Calculated properties

- Ti₄CuSi₄ (C2/m): DFT (r2SCAN) ε2 at 3 eV excluding the intraband (Drude) term 12, ε2 at 5 eV excluding the intraband (Drude) term 12
- Y2Te2S (Ibam): r2SCAN+rVV10 normalized first moment of the occupied S 3p projected density of states about the VBM -3.23 eV
- CuOs3O8 (Cmmm): r2SCAN+U (remark: the magnetic order is undecided) highest magnetic moment on any atom 0.63 μ_B, net magnetization 0.10 T, absolute spin polarisation at the Fermi level 65 %
- HfNb₃C₃Si (R3m): r2SCAN+SOC (remark: doubtful: it includes the strain energy of another functional's geometry) heat of formation -0.7 eV atom⁻¹